Calculated properties

magnesium cadmium sulfide Mg2CdS3 (Fdd2), (010) slab by r2SCAN → surface energy 0.6 J/m2